First-principles data

formula; symmetry; case; functional; result
ScIrO₄; P2₁/c, no. 14; -; DFT-r2SCAN; "C_V,m at 50 K 12.6 J/(mol K); C_V,m at 100 K 39.0 J/(mol K); C_V,m at 200 K 85.2 J/(mol K); C_V,m at 298 K 111.6 J/(mol K); C_V,m at 600 K 138.0 J/(mol K); C_V,m at 1000 K 145.2 J/(mol K)"
B19 TiAu; -; uniaxial strain ε = -1.5% along [010]; PBEsol+DMFT; Sommerfeld constant 15.128 mJ/(mol K²)
Zr₃BiO; Cmcm, no. 63; -; r2SCAN, harmonic, at constant volume; harmonic heat capacity C_V at 298 K (r2SCAN) 116.5 J/(mol K)
KNdS₂; R3̄m, no. 166; -; r2SCAN+rVV10; "S_vib(50 K) 13.6 J/(mol K); S_vib(100 K) 45.2 J/(mol K); S_vib(200 K) 98.4 J/(mol K); S_vib(298 K) 134.8 J/(mol K); S_vib(600 K) 202.4 J/(mol K); S_vib(1000 K) 252.8 J/(mol K)"
Ba₃Ti₂O₇; Fmm2, no. 42; -; DFT-r2SCAN; "S_vib(50 K) 20 J/(mol K); S_vib(100 K) 74 J/(mol K); S_vib(200 K) 187 J/(mol K); S_vib(298 K) 277 J/(mol K); S_vib(600 K) 466 J/(mol K); S_vib(1000 K) 613 J/(mol K)"
Ag₃Zn₃Al; P6₃/m, no. 176; -; DFT-r2SCAN; "E_above_hull 14 meV atom⁻¹; cohesive energy per atom 2.41 eV per atom; DOS(E_F) 0.25 per eV per atom; unrenormalized Sommerfeld coefficient γ_0 4.20 mJ/(mol K²); density 8.36 g/cc"
ScZrRuPt; F4̄3m, no. 216; -; PBEsol+DMFT; Sommerfeld constant 7.028 mJ/(mol K²)
HfZr₂NbN₄; Pmm2, no. 25; -; PBEsol+DMFT; Sommerfeld constant 7.456 mJ/(mol K²)
Y₃Pt₂Au; P4/mmm, no. 123; -; DFT-r2SCAN; "E_above_hull 67 meV atom⁻¹; cohesive energy per atom 5.68 eV per atom; DOS(E_F) 0.56 per eV per atom; unrenormalized Sommerfeld coefficient γ_0 7.98 mJ/(mol K²); density 10.86 g/cc; ΔH_f (incl. SOC) -1.142 eV per atom"
V₂Mo₅; C2/m, no. 12; -; DFT-r2SCAN; "E_above_hull 2 meV atom⁻¹; cohesive energy per atom 5.47 eV per atom; DOS(E_F) 0.52 per eV per atom; unrenormalized Sommerfeld coefficient γ_0 8.61 mJ/(mol K²); density 9.26 g/cc"
K₂CeUS₄; P2/m, no. 10; -; r2SCAN+rVV10; "E_above_hull 0.0 meV atom⁻¹; cohesive energy per atom 5.02 eV per atom; DOS(E_F) 0.03 per eV per atom; unrenormalized Sommerfeld coefficient γ_0 0.48 mJ/(mol K²); density 4.41 g/cc; ΔH_f (incl. SOC) -1.947 eV per atom"
MgVO3; Cmcm; -; r2SCAN, quasi-harmonic to first order, at constant pressure, with the electrons' part, if any; r2SCAN-calculated heat capacity Cp at 300 K 90.0 J/(mol K)
Hf3Zr3NiSb2; P-62m; -; PBEsol+DMFT; Sommerfeld constant 15.120 mJ/(mol K²)
MnTaO₄; P1̄, no. 2; -; r2SCAN+U; "C_V,m at 50 K 13.2 J/(mol K); C_V,m at 100 K 40.8 J/(mol K); C_V,m at 200 K 86.4 J/(mol K); C_V,m at 298 K 111.0 J/(mol K); C_V,m at 600 K 137.4 J/(mol K); C_V,m at 1000 K 145.2 J/(mol K)"
V₄WCr₅; P4/mmm, no. 123; -; DFT-r2SCAN; "E_above_hull 63 meV atom⁻¹; cohesive energy per atom 4.37 eV per atom; DOS(E_F) 0.79 per eV per atom; unrenormalized Sommerfeld coefficient γ_0 18.7 mJ/(mol K²); density 8.36 g/cc; ΔH_f (incl. SOC) 0.045 eV per atom"
ScRhIr₂B; P4/mmm, no. 123; -; DFT-r2SCAN; "E_above_hull 51 meV atom⁻¹; cohesive energy per atom 6.73 eV per atom; DOS(E_F) 0.51 per eV per atom; unrenormalized Sommerfeld coefficient γ_0 5.95 mJ/(mol K²); density 13 g/cc; ΔH_f (incl. SOC) -0.731 eV per atom"
YBO₂Te; Cmc2₁, no. 36; -; DFT-r2SCAN; "S_vib(50 K) 14.5 J/(mol K); S_vib(100 K) 43.0 J/(mol K); S_vib(200 K) 88.5 J/(mol K); S_vib(298 K) 121.0 J/(mol K); S_vib(600 K) 190.0 J/(mol K); S_vib(1000 K) 247.5 J/(mol K)"
LaAlSn; I4₁md, no. 109; -; DFT-r2SCAN; "E_above_hull 0.0 meV atom⁻¹; cohesive energy per atom 4.28 eV per atom; DOS(E_F) 0.14 per eV per atom; unrenormalized Sommerfeld coefficient γ_0 0.99 mJ/(mol K²); density 5.83 g/cc; ΔH_f (incl. SOC) -0.690 eV per atom"
Sn₂NbTe₄; C2/m, no. 12; at the lattice parameters of Ti₂NbTe₄; PBEsol+DMFT; Sommerfeld constant 13.160 mJ/(mol K²)
Sc₂NiGe₃; Cm, no. 8; -; DFT-r2SCAN; "E_above_hull 82 meV atom⁻¹; cohesive energy per atom 4.70 eV per atom; DOS(E_F) 0.60 per eV per atom; unrenormalized Sommerfeld coefficient γ_0 8.52 mJ/(mol K²); density 6.06 g/cc"
Ti₂CrPd; P4/mmm, no. 123; -; DFT-r2SCAN; "E_above_hull 31 meV atom⁻¹; cohesive energy per atom 4.55 eV per atom; DOS(E_F) 0.63 per eV per atom; unrenormalized Sommerfeld coefficient γ_0 5.92 mJ/(mol K²); density 7.18 g/cc"
Ba₂AgBiO₆; Fm3̄m, no. 225; -; DFT-r2SCAN; "E_above_hull 45 meV atom⁻¹; cohesive energy per atom 4.28 eV per atom; DOS(E_F) 0.25 per eV per atom; unrenormalized Sommerfeld coefficient γ_0 5.9 mJ/(mol K²); density 7.61 g/cc; ΔH_f (incl. SOC) -1.608 eV per atom"
Ti₃VTe₈; R3̄m, no. 166; -; r2SCAN+rVV10; "E_above_hull 37 meV atom⁻¹; cohesive energy per atom 4.03 eV per atom; DOS(E_F) 0.44 per eV per atom; unrenormalized Sommerfeld coefficient γ_0 12.6 mJ/(mol K²); density 6.03 g/cc; ΔH_f (incl. SOC) -0.720 eV per atom"
La₅NiGe₂; Pbam, no. 55; -; DFT-r2SCAN; "E_above_hull 0.0 meV atom⁻¹; cohesive energy per atom 4.67 eV per atom; DOS(E_F) 0.51 per eV per atom; unrenormalized Sommerfeld coefficient γ_0 9.68 mJ/(mol K²); density 6.46 g/cc"
Y₆SnSb₂Te₃; C2/m, no. 12; -; r2SCAN+rVV10; "E_above_hull 6 meV atom⁻¹; cohesive energy per atom 5.01 eV per atom; DOS(E_F) 0.32 per eV per atom; unrenormalized Sommerfeld coefficient γ_0 9.0 mJ/(mol K²); density 6.00 g/cc; ΔH_f (incl. SOC) -1.457 eV per atom"
α-TiPt; -; uniaxial strain ε = +3% along [001]; PBEsol+DMFT; Sommerfeld constant 5.602 mJ/(mol K²)
TiV₆Mo₂; C2/m, no. 12; -; DFT-r2SCAN; "E_above_hull 26 meV atom⁻¹; cohesive energy per atom 4.93 eV per atom; DOS(E_F) 1.21 per eV per atom; unrenormalized Sommerfeld coefficient γ_0 25.56 mJ/(mol K²); density 7.09 g/cc"
Ta₂Pd₆Pt; C2/m, no. 12; -; DFT-r2SCAN; "E_above_hull 64 meV atom⁻¹; cohesive energy per atom 5.58 eV per atom; DOS(E_F) 0.48 per eV per atom; unrenormalized Sommerfeld coefficient γ_0 10.26 mJ/(mol K²); density 14.36 g/cc; ΔH_f (incl. SOC) -0.446 eV per atom"
CuIn₂; Fm3̄m, no. 225; -; DFT-r2SCAN; "minimum optical phonon frequency ω_min at the Γ point (imaginary modes negative) 122.6 cm-1; mean linear expansion coefficient α at 300 K 19.49 ×10⁻⁶ K⁻¹; Grüneisen γ(300 K) 2.007; heat capacity at 300 K under constant pressure 75.96 J/(mol K); S at 298.15 K 126.09 J/(mol K)"
Mg₃FeRh₄; Pmmm, no. 47; -; DFT-r2SCAN; "E_above_hull 6 meV atom⁻¹; cohesive energy per atom 4.38 eV per atom; DOS(E_F) 0.33 per eV per atom; unrenormalized Sommerfeld coefficient γ_0 6.24 mJ/(mol K²); density 7.82 g/cc"
Ta₂Ni₉Al; P4/mmm, no. 123; -; DFT-r2SCAN; "E_above_hull 44 meV atom⁻¹; cohesive energy per atom 5.46 eV per atom; DOS(E_F) 0.62 per eV per atom; unrenormalized Sommerfeld coefficient γ_0 17.5 mJ/(mol K²); density 10.86 g/cc; ΔH_f (incl. SOC) -0.351 eV per atom"
Sr₅Au₂Sn; I4/mcm, no. 140; -; DFT-r2SCAN; "E_above_hull 21 meV atom⁻¹; cohesive energy per atom 3.08 eV per atom; DOS(E_F) 0.62 per eV per atom; unrenormalized Sommerfeld coefficient γ_0 11.68 mJ/(mol K²); density 5.68 g/cc; ΔH_f (incl. SOC) -0.701 eV per atom"